| Crystal | Space group | Functional | Result |
|---|---|---|---|
| monoclinic PtNi3Si4 | Pm | LDA | volume of the conventional unit cell 98.72 Å³; number of formula units Z 1 |
| tetragonal Ti2CuHg | P4/nmm | r²SCAN | volume of the conventional unit cell 263.2 Å³; number of atoms in the cell 16; volume per atom 16.45 Å³ |
| hexagonal AuScO2 | P63/mmc | HSE06 | volume of the conventional unit cell 110.6 Å³; number of formula units Z 2; volume per atom 13.83 Å³ |
| cubic BiRhS | P213 | r2SCAN+rVV10 | volume of the conventional unit cell 233.8 Å³; number of formula units Z 4; volume per atom 19.48 Å³ |
| DyB2C2 | P4/mbm | r²SCAN | volume of the conventional unit cell 101.3 Å³; number of formula units Z 2 |
| tetragonal BaAu2S2 | I41/amd | r2SCAN+rVV10 | volume of the conventional unit cell (Z = 4) 526.0 Å³ |
| orthorhombic HfNbSi2 | Immm | PBEsol | volume of the conventional unit cell 129.9 Å³; number of formula units Z 2; volume per atom 16.24 Å³ |
| La3As4 | P-1 | r2SCAN+rVV10 | volume of the conventional unit cell 2018 Å³; number of formula units Z 10; volume per atom 28.83 Å³ |
| rhombohedral Nb6V7 | R-3m | PET-OMat-S (machine-learned potential) | volume of the conventional unit cell (hexagonal axes) 621.6 Å³; number of formula units Z 3 |
| monoclinic YbFeGe | C2/m | r²SCAN | volume of the conventional unit cell 233.8 Å³; number of formula units Z 4; volume per atom 19.48 Å³ |
| Ba3Tl2O6 | I4/mmm | r²SCAN | volume of the conventional unit cell (Z = 2) 405.8 Å³ |
| orthorhombic InAlP2 | Pmc21 | HSE06 | volume of the conventional unit cell 183.4 Å³; number of atoms in the cell 8 |
| FeVSbO6 | P42nm | PBE+U | volume of the conventional unit cell 199.1 Å³; number of formula units Z 2 |
| rhombohedral NaLi2P | R3m | SG4 | volume of the conventional unit cell (hexagonal axes) 228.7 Å³; number of formula units Z 3 |
| rhombohedral CsCd2BO3Cl2 | R32 | LDA | volume of the conventional unit cell (hexagonal axes) 680.8 Å³; number of formula units Z 3; volume per atom 25.21 Å³ |
| tetragonal CsTlRuO4 | I-4 | r2SCAN+rVV10 | volume of the conventional unit cell (14 atoms) 387.2 Å³ |
| α-quartz SiO2 | P3221 | MACE-MPA-0 (machine-learned potential) | volume of the conventional unit cell 120.3 Å³; number of atoms in the cell 9; volume per atom 13.37 Å³ |
| monoclinic Rb2NaZn2H5C4O14 | P21/c | r²SCAN | volume of the conventional unit cell (56 atoms) 622.7 Å³; volume per atom 11.12 Å³ |
| cubic CsBaBi | F-43m | r2SCAN+rVV10 | volume of the conventional unit cell 647.0 Å³; number of atoms in the cell 12; volume per atom 53.92 Å³ |
| tetragonal SrAuSi3 | I4mm | PET-OMat-S (machine-learned potential) | volume of the conventional unit cell 197.4 Å³; number of atoms in the cell 10 |
| monoclinic InAlAsSb | Pm | PET-MAD-S 1.6 (machine-learned potential) | volume of the conventional unit cell 229.7 Å³; number of formula units Z 2 |
| InAlSbP | Cm | PET-OMat-S+D3(BJ) (machine-learned potential) | volume of the conventional unit cell (24 atoms) 646.3 Å³; volume per atom 26.93 Å³ |
| tetragonal Rh2UO6 | P42/mnm | HSE06 | volume of the conventional unit cell (Z = 2) 209.5 Å³ |
| fcc cobalt | - | r²SCAN | volume of the conventional unit cell (4 atoms) 43.60 Å³ |
| monoclinic MgMn2Fe3O8 | Cm | r2SCAN+U | volume of the conventional unit cell 306.3 Å³; number of atoms in the cell 28 |
| orthorhombic MnCoB2 | Pmn21 | PBE | volume of the conventional unit cell (8 atoms) 64.36 Å³ |
| rhombohedral magnesium sulfide (MgS) | R3m | HISS | volume of the conventional unit cell (hexagonal axes) 405.3 Å³; number of formula units Z 9; volume per atom 22.52 Å³ |
| trigonal BaCaIrZn6 | P3m1 | HSE06 | volume of the conventional unit cell (9 atoms) 185.0 Å³; volume per atom 20.56 Å³ |
| TiTaC2 | R-3m | PBE | volume of the conventional unit cell (hexagonal axes) 257.8 Å³; number of atoms in the cell 24; volume per atom 10.74 Å³ |
| YMg5Pt2 | Immm | r²SCAN | volume of the conventional unit cell 333.1 Å³; number of atoms in the cell 16 |
| Ga7Se10 | R32 | r2SCAN+rVV10 | volume of the conventional unit cell (hexagonal axes) 2556 Å³; number of formula units Z 6; volume per atom 25.06 Å³ |
| monoclinic C6H4BrNO2 | P21/c | r2SCAN+rVV10 | volume of the conventional unit cell 612.1 Å³; number of atoms in the cell 56; volume per atom 10.93 Å³ |